First-principles data

1. GaBi$_3$S$_6$ in Cmc2$_1$, interstitial S, at the chemical potential limit most favorable to the defect: r²SCAN+rVV10 with HSE06 band edges (remark: further charges may be stable) energy of formation for net charge +4 with the electron chemical potential at the VBM -2.80 eV, energy of formation for net charge +3 with the electron chemical potential at the VBM -1.94 eV, energy of formation for net charge +2 with the electron chemical potential at the VBM -1.27 eV, energy of formation for net charge +1 with the electron chemical potential at the VBM 0.34 eV, energy of formation for net charge 0 with the electron chemical potential at the VBM 0.92 eV, energy of formation for net charge -1 with the electron chemical potential at the VBM 3.20 eV
2. InAgSiSe$_4$ in I-4, at T = 600 K: r²SCAN+rVV10 intragrain lattice thermal conductivity along a for a grain size of 100 nm 0.53 W/m·K, intragrain lattice thermal conductivity along b for a grain size of 100 nm 0.53 W/m·K, lattice thermal conductivity κ$_L$ of an individual 100 nm crystallite along the c axis 0.60 W/m·K